DFT results

formula & space group & system & theory & remark & result & experimental value \\
\hline
MgBeSi2P4 & I-4 & - & DFT-r2SCAN & - & S$_{vib}$ at 50 K 6.4 J/(mol K); S$_{vib}$ at 100 K 32.0 J/(mol K); S$_{vib}$ at 200 K 95.2 J/(mol K); S$_{vib}$ at 298 K 152.8 J/(mol K); S$_{vib}$ at 600 K 276.0 J/(mol K); S$_{vib}$ at 1000 K 373.6 J/(mol K) & - \\
hcp iridium (Ir) & P6$_3$/mmc & - & PET-OMAD-S (machine-learned potential) & - & mean linear expansion coefficient α at 300 K 8.018 ppm/K; Grüneisen coefficient at a temperature of 300 K 3.067; C$_p$ at 300 K 24.47 J/(mol K); standard entropy at 298.15 K 35.46 J/(mol K) & Ir (Fm-3m): linear thermal expansion coefficient = 6.5 10⁻⁶/K (273 to 373 K), Grüneisen parameter = 1.97, heat capacity = 25 J/(mol K) (293 K); Ir (fcc, Fm-3m): standard entropy = 36.4 J/(mol K) (298 K) \\
non-crystalline zinc tin hafnium oxide (Zn$_{0.43}$Sn$_{0.4}$Hf$_{0.17}$O$_{1.57}$) & - & - & r²SCAN+rVV10 & a learned potential made the glass & vibrational entropy (300 K) 2.57 k_B per atom; ZPE 64.2 meV per atom & - \\
TiTaZn$_4$ & P4/mmm & - & PBEsol+DMFT & - & linear specific heat coefficient γ 8.790 mJ/(mol K²) & - \\
Ni4Au & C2/m & - & PBEsol+DMFT & - & linear specific heat coefficient γ 133.85 mJ/(mol K²) & - \\
Bi2CuTiS5 & Cmc21 & - & r²SCAN+rVV10 & - & energy above hull (E$_{hull}$) 95 meV per atom; cohesive energy E$_c$ 3.98 eV atom⁻¹; DOS at E$_F$ 0.30 per eV per atom; band-structure Sommerfeld coefficient γ$_{band}$ 6.39 mJ/(mol K²); density 6.23 g cm⁻³; SOC-corrected formation energy -0.660 eV atom⁻¹ & - \\
Ti$_4$ZnC$_2$S & P$\bar{6}$m2 & - & DFT-r2SCAN & - & energy above hull (E$_{hull}$) 40 meV per atom; cohesive energy E$_c$ 5.81 eV atom⁻¹; DOS at E$_F$ 0.37 per eV per atom; band-structure Sommerfeld coefficient γ$_{band}$ 6.88 mJ/(mol K²); density 4.95 g cm⁻³ & - \\
AgGa(SeO$_4$)$_2$ & C2/m & - & DFT-r2SCAN & - & constant-volume heat capacity at 50 K 52 J/(mol K); constant-volume heat capacity at 100 K 109 J/(mol K); constant-volume heat capacity at 200 K 181 J/(mol K); constant-volume heat capacity at 298 K 221 J/(mol K); constant-volume heat capacity at 600 K 271 J/(mol K); constant-volume heat capacity at 1000 K 288 J/(mol K) & - \\
La3Co4Sn13 & Pm-3n & - & DFT-r2SCAN & - & energy above hull (E$_{hull}$) 25 meV per atom; cohesive energy E$_c$ 3.97 eV atom⁻¹; DOS at E$_F$ 0.35 per eV per atom; band-structure Sommerfeld coefficient γ$_{band}$ 16.6 mJ/(mol K²); density 8.14 g cm⁻³; SOC-corrected formation energy -0.312 eV atom⁻¹ & - \\
Ba3YPtRuO9 & C2/m & - & DFT-r2SCAN & - & S$_{vib}$ at 50 K 40 J/(mol K); S$_{vib}$ at 100 K 120 J/(mol K); S$_{vib}$ at 200 K 264 J/(mol K); S$_{vib}$ at 298 K 376 J/(mol K); S$_{vib}$ at 600 K 609 J/(mol K); S$_{vib}$ at 1000 K 794 J/(mol K) & - \\
HgMnTe$_2$ & R3m & - & r²SCAN+rVV10 & - & S$_{vib}$ at 50 K 54.8 J/(mol K); S$_{vib}$ at 100 K 104.0 J/(mol K); S$_{vib}$ at 200 K 165.6 J/(mol K); S$_{vib}$ at 298 K 204.0 J/(mol K); S$_{vib}$ at 600 K 272.4 J/(mol K); S$_{vib}$ at 1000 K 323.2 J/(mol K) & - \\
Zr$_6$CrSb$_2$ & P$\bar{6}$2m & uniaxially strained by -0.5% along [1$\bar{1}$00] & PBEsol+DMFT & - & linear specific heat coefficient γ 17.910 mJ/(mol K²) & - \\